Simulation summary

Within r2SCAN+rVV10, As1 Na3 Se4 in I-43m, No. 217 is found to have a 4s orbital population per As atom (occupied states) of 1.5, an occupied As 4s band center relative to the valence band maximum of -12.37 eV, a 4p orbital population per As atom (occupied states) of 2.9, a 4p orbital population per Se atom (occupied states) of 4.7 and an occupied Se 4p band center relative to the valence band maximum of -1.93 eV.

Within r2SCAN, Fe3 Rh3 V2 in Pmmm, No. 47 is found to have a 3d orbital population per V atom (occupied states) of 3.8, a barycentre of the filled part of the V 3d band referenced to the Fermi energy of -2.22 eV, a 3d orbital population per Fe atom (occupied states) of 6.6, a barycentre of the filled part of the Fe 3d band referenced to the Fermi energy of -2.96 eV, a 4d orbital population per Rh atom (occupied states) of 8.4 and a barycentre of the filled part of the Rh 4d band referenced to the Fermi energy of -3.04 eV.

Within r2SCAN, Sc2Rh5Sn in Pbam is found to have a 3d orbital population per Sc atom (occupied states) of 1.8, a barycentre of the filled part of the Sc 3d band referenced to the Fermi energy of -2.40 eV, a 4d orbital population per Rh atom (occupied states) of 8.4, a barycentre of the filled part of the Rh 4d band referenced to the Fermi energy of -2.34 eV, a 5s orbital population per Sn atom (occupied states) of 1.3 and a barycentre of the filled part of the Sn 5s band referenced to the Fermi energy of -8.39 eV.

TiP4 in C2/c was studied in r2SCAN, where its 3d orbital population per Ti atom (occupied states) equals 3.0, its barycentre of the filled part of the Ti 3d band referenced to the Fermi energy equals -1.94 eV, its 3p orbital population per P atom (occupied states) equals 3.5 and its barycentre of the filled part of the P 3p band referenced to the Fermi energy equals -4.67 eV.

Within r2SCAN+rVV10, Ba1 Sb1 Sc1 in I4/mmm, No. 139 is found to have a 5p orbital population per Sb atom (occupied states) of 4.5 and a barycentre of the filled part of the Sb 5p band referenced to the Fermi energy of -2.81 eV.

Ba1 Nb1 O6 Sr1 Y1 in P-1, No. 2 was studied in r2SCAN, where its 2p orbital population per O atom (occupied states) equals 5.1 and its occupied O 2p band center relative to the valence band maximum equals -1.54 eV.

Within r2SCAN, Mo1 Nb1 Pd1 Ti1 in P4mm, No. 99 is found to have a 3d orbital population per Ti atom (occupied states) of 2.8, a barycentre of the filled part of the Ti 3d band referenced to the Fermi energy of -1.98 eV, a 4d orbital population per Nb atom (occupied states) of 4.1, a barycentre of the filled part of the Nb 4d band referenced to the Fermi energy of -2.53 eV, a 4d orbital population per Mo atom (occupied states) of 5.4 and a barycentre of the filled part of the Mo 4d band referenced to the Fermi energy of -2.17 eV.

Au1 Ba4 Cl1 I2 in P2/m, No. 10 was studied in r2SCAN+rVV10, where its 3p orbital population per Cl atom (occupied states) equals 5.8 and its barycentre of the filled part of the Cl 3p band referenced to the Fermi energy equals -6.54 eV.

Bi2 Dy1 I1 O4 in P4/mmm, No. 123 was studied in r2SCAN, where its 2p orbital population per O atom (occupied states) equals 5.0, its occupied O 2p band center relative to the valence band maximum equals -2.75 eV, its 5p orbital population per I atom (occupied states) equals 5.5 and its occupied I 5p band center relative to the valence band maximum equals -1.50 eV.

Within r2SCAN+rVV10, As1 P1 Sr3 in P21/c, No. 14 is found to have a 4s orbital population per As atom (occupied states) of 1.8, an occupied As 4s band center relative to the valence band maximum of -9.48 eV, a 4p orbital population per As atom (occupied states) of 4.9, an occupied As 4p band center relative to the valence band maximum of -1.42 eV, a 3p orbital population per P atom (occupied states) of 4.9 and an occupied P 3p band center relative to the valence band maximum of -1.05 eV.

Within r2SCAN+rVV10, Bi4 Pd1 Rh1 Sr2 in Amm2, No. 38 is found to have a 6p orbital population per Bi atom (occupied states) of 3.6 and a barycentre of the filled part of the Bi 6p band referenced to the Fermi energy of -2.96 eV.

Within r2SCAN+U+rVV10, Br2 F1 I1 Mn2 in P3m1, No. 156 is found to have a 3d orbital population per Mn atom (occupied states) of 5.2, an occupied Mn 3d band center relative to the valence band maximum of -3.85 eV, a 5p orbital population per I atom (occupied states) of 5.4, an occupied I 5p band center relative to the valence band maximum of -2.51 eV, a 4p orbital population per Br atom (occupied states) of 5.6 and an occupied Br 4p band center relative to the valence band maximum of -2.96 eV.

Within r2SCAN, Au1 Nb1 Ta2 in P4/mmm, No. 123 is found to have a 5d orbital population per Ta atom (occupied states) of 4.0, a barycentre of the filled part of the Ta 5d band referenced to the Fermi energy of -2.15 eV, a 4d orbital population per Nb atom (occupied states) of 4.4, a barycentre of the filled part of the Nb 4d band referenced to the Fermi energy of -1.97 eV, a 5d orbital population per Au atom (occupied states) of 9.4 and a barycentre of the filled part of the Au 5d band referenced to the Fermi energy of -5.53 eV.

Within r2SCAN+rVV10, C32H32CuN2O10 in P-1, No. 2 is found to have a 2p orbital population per N atom (occupied states) of 3.6, an occupied N 2p band center relative to the valence band maximum of -5.50 eV, a 1s orbital population per H atom (occupied states) of 0.6, an occupied H 1s band center relative to the valence band maximum of -6.11 eV, a 3d orbital population per Cu atom (occupied states) of 9.3 and an occupied Cu 3d band center relative to the valence band maximum of -2.24 eV.

Within r2SCAN, Nb1 Se2 Sn1 in P-6m2, No. 187 is found to have a 5s orbital population per Sn atom (occupied states) of 1.7, a barycentre of the filled part of the Sn 5s band referenced to the Fermi energy of -6.55 eV, a 5p orbital population per Sn atom (occupied states) of 2.1, a barycentre of the filled part of the Sn 5p band referenced to the Fermi energy of -3.10 eV, a 4d orbital population per Nb atom (occupied states) of 4.3 and a barycentre of the filled part of the Nb 4d band referenced to the Fermi energy of -2.67 eV.

Within r2SCAN, Al2 Cu1 La3 O9 in P-3m1, No. 164 is found to have a 5d orbital population per La atom (occupied states) of 1.1, an occupied La 5d band center relative to the valence band maximum of -2.88 eV, a 4f orbital population per La atom (occupied states) of 0.2, an occupied La 4f band center relative to the valence band maximum of -1.87 eV, a 3d orbital population per Cu atom (occupied states) of 8.8 and an occupied Cu 3d band center relative to the valence band maximum of -3.80 eV.